At the r²SCAN level, Sc3Zr2Al3 in Immm shows a shortest Zr–Al bond length of 2.96 Å and a shortest Sc–Al bond length of 2.99 Å. At the GLLB-SC level, NaAgI6 in #2 ((001) in-plane biaxial strain of +1.5%) shows an electron effective mass m* of 1.23 m0.